Calculated properties

Within r²SCAN+rVV10 with HSE06 band edges, ThO₂ (111) (Fm3̄m) grown on RbHoS₂ (0001) (R3̄m) (remark: 4f levels left out) is found to have a valence band step from RbHoS₂ to ThO₂ of -4.51 eV and a conduction band step from RbHoS₂ to ThO₂ of -1.63 eV. Within r2SCAN meta-GGA, Ag₄GaAl₂ (P3m1) is found to have a plasma energy ħω_p of 6.37 eV, a root mean square (RMS) electron velocity on the Fermi surface of 9.79 ×10⁵ m/s, a resistivity–mean free path product (ρλ) of 13.0 ×10⁻¹⁶ Ω m², a minimum plasma energy ħω_p of 5.69 eV, a ħω_p (max) of 6.69 eV and a ρ0λ along the best axis of 11.3 ×10⁻¹⁶ Ω m².